Simulation summary

[DFT (r2SCAN)] Cu3Ta7O19 (space group P6_3/m, #176): density ρ = 8.61 g/cm3, decomposition energy (negative if stable) = 17 meV atom⁻¹, cohesive energy (E_coh) = 6.82 eV atom⁻¹
[DFT (PBEsol)] rutile zinc difluoride, P = 16 GPa: a = 4.501 Å, lattice parameter c = 3.075 Å, density ρ = 5.510 g/cm3, nearest-neighbor distance averaged over all atoms = 1.926 Å, shortest F–X distance (X in the first shell) = 1.926 Å, distance from F to its farthest first-shell neighbor = 1.986 Å; vs lab value: ZnF2 (rutile, P42/mnm) at ambient pressure: a = 4.72, c = 3.14 Å; ZnF2 (tetragonal, P42/mnm) at ambient pressure: density = 4.84 g/cm³